Crystal  Space group  System  Theory  Remark  Result
V2P4S13  P-1, no. 2  -  r2SCAN+rVV10  -  elastic tensor component C44 13.1 GPa; elastic tensor component C55 15.4 GPa; elastic tensor component C66 13.9 GPa; elastic tensor component C14 -0.6 GPa; elastic tensor component C15 10.4 GPa; elastic tensor component C16 -1.4 GPa
PtAsP  P2_13, no. 198  -  G0W0 from r2SCAN (with r2SCAN's spin-orbit coupling added)  -  smallest direct bandgap in single-shot GW (G₀W₀) with spin–orbit effects 1.73 eV; smallest vertical gap minus band gap by single-shot GW including spin-orbit effects 0.61 eV
W2NiPt8  C2/m  -  r²SCAN  -  electronic density of states N(E_F) with SO coupling 0.81 per eV per atom; spin-orbit-corrected cohesive energy E_coh 5.72 eV atom⁻¹
film of ZnO(10-10) [P6_3mc] on HgCdO2(11-1) [C2/m], fit 2  -  -  r2SCAN+rVV10  -  interface separation energy 0.921 J/m²; shortest interfacial contact distance 2.01 Å; interfacial dipole energy 0.128 eV
amorphous Ta50Ti32Bi18 oxide  -  -  r2SCAN+rVV10  a learned potential made the glass  ion-clamped dielectric constant 4.94; static dielectric constant ε_0 26.0
ZnAl2B28  P1  holes  HSE06 + SOC  -  Seebeck coefficient α for a doping density of 1e+18/cm³ at 900 K 683 uV/K; Seebeck coefficient α for a doping density of 1e+19/cm³ at 900 K 508 uV/K; Seebeck coefficient α for a doping density of 1e+20/cm³ at 900 K 311 uV/K; Seebeck coefficient α for a doping density of 1e+21/cm³ at 900 K 123 uV/K
Ag3Cs3P2  R-3m, no. 166  Mg replacing Ag (Mg(Ag)), 1 in every 12 substituted  BEEF-vdW  -  theoretical widest band gap in the vicinity of the Fermi level 1.492 eV; theoretical HOMO-LUMO energy gap ΔE_HL 0.000 eV
actinium(III) chloride (AcCl3)  P6_3/m, no. 176  Cu interstitial (Cu(i)), at the allowed chemical potentials that minimize its formation energy  r2SCAN+rVV10 with HSE06 band edges  further charges may be stable  energy of formation for net charge +2 with the electron chemical potential at the VBM -3.13 eV; energy of formation for net charge +1 with the electron chemical potential at the VBM -1.91 eV; energy of formation for net charge 0 with the electron chemical potential at the VBM 3.63 eV; energy of formation for net charge -1 with the electron chemical potential at the VBM 9.01 eV; energy of formation for net charge -2 with the electron chemical potential at the VBM 15.54 eV